DFT results

r²SCAN+rVV10 predicts that PbThSi₂O₈ [I4̄m2] has an electron band mass of 0.39 m_e. LDA gives a sheet of BiSbS3 (two layers, turned 180°, S over Bi) a theoretical lowest direct band-gap energy E_dir of 0.608 eV. revPBE predicts that AlBNAs [R3m] (-3% biaxial strain in the (0001) plane) has a strain energy of 28.81 meV/atom and a mean biaxial stress (tension positive) of -12.53 GPa. r²SCAN predicts that η2-AlCu (remark: doubtful: it includes the strain energy of another functional's geometry) has a heat of formation of -0.24 eV per atom. As measured, it has a formation enthalpy of -9.8 kcal/mol (298 K). r²SCAN+rVV10 gives NbI₂ [I4/mmm] a crystallographic density Dx of 4.61 g/cm^3, a formation energy with respect to competing phases of 77 meV/atom, a cohesive energy of the solid of 3.75 eV per atom and a D(EF) of 0.40 per eV per atom. r²SCAN+rVV10 predicts that AgCrTe2 [R3m] has a crystallographic density Dx of 6.67 g/cm^3, a formation energy with respect to competing phases of 39 meV/atom and a cohesive energy of the solid of 3.26 eV per atom. r²SCAN+rVV10 predicts that TaWO₅I [Cm] has a lowest optic-mode frequency ω_opt,min of 55 cm^-1, a wavenumber of the highest vibrational mode at the Brillouin zone center with TO–LO splitting of 1026 cm^-1 and a total width of the hyperbolic bands of 553 cm^-1. GGA-PBE predicts that MgV2Al4Si [Pmm2] has a mean atomic volume of 14.8 Å³/atom. r²SCAN predicts that Na₃Br₃(ClO₂)₂ [C2/m] has a net spin moment of 0.00 μB/atom. r²SCAN+rVV10 predicts that BaU₂O₇ [I4/mmm] has a heat of formation of -3.27 eV per atom. In experiments on BaU2O7 (I41/amd), the formation enthalpy is -3.3551 eV/atom (298.15 K, solution calorimetry). GGA-PBEsol predicts that SrHf₃P₄ [R3̄m] has a resistivity of a square wire of width 8 nm at 300 K of 60.0 μΩ cm. r²SCAN gives Hf4Ni2C [Fd-3m] a crystallographic density Dx of 12.62 g/cm^3, a formation energy with respect to competing phases of 54 meV/atom, a cohesive energy of the solid of 6.62 eV per atom and a D(EF) of 0.64 per eV per atom. rigid-ion Morse (force field) predicts that monoclinic ZrO2 [P21/c] (-1% biaxial strain in the (001) plane) has a strain energy of 4.022 meV/atom and a mean biaxial stress (tension positive) of -5.422 GPa. r²SCAN's bands fitted to HSE06's (with spin-orbit coupling) predicts that Ag₃AsO₄ [P4̄3n] (temperature: 300, bands: hse06, doping: 20) has a signed HSE06+SOC energy gap of the underlying bands (negative = overlap) of 1.30 eV. r²SCAN gives RbGeI₃ [R3c] a crystallographic density Dx of 4.03 g/cm^3, a formation energy with respect to competing phases of 16 meV/atom and a cohesive energy of the solid of 2.56 eV per atom. r²SCAN+rVV10 fit to orders predicts that MgV2Te2Se [Ama2] (transition: Néel) has a Curie-Weiss temperature from energy mapping of -583 K, a spin-wave bandwidth (total-energy mapping method) of 115 meV and a spin-wave speed c from a spin model fitted to the energies of magnetic orderings of 44.4 km/s. r²SCAN+U, averaged at 300 K gives α-NaFeO₂ an average effective mass of holes of 3.09 m_e. GGA-PBE predicts that Cd₂PbSSe₂ [I4̄m2] (remark: doubtful: the cell is unstable against strain in DFT) has an elastic tensor component C11 of 57.06 GPa, an elastic tensor component C12 of 26.66 GPa, an elastic tensor component C13 of 37.85 GPa, an elastic tensor component C33 of 53.82 GPa and an elastic tensor component C44 of -31.35 GPa. Tersoff (force field) gives SiGe [P6̄m2] a mean atomic volume of 21.3 Å³/atom. r²SCAN gives SrLu2S4 [Pnma] a heat of formation of -2.41 eV per atom. GGA-PBE gives Li₂CaOsN₄ [I4̄2m] a mean atomic volume of 12.6 Å³/atom. HSE predicts that CdPt₃O₆ [Cmmm] has a net spin moment of 0.00 μB/atom. GGA-PBEsol predicts that monteponite (CdO) has an incompressibility of 146 GPa. Measurements on it find a bulk modulus of 140 GPa. HSE predicts that TlAgCdSe₂ [I4̄m2] has a theoretical smallest valence-to-conduction band separation at the same k-point of 1.57 eV.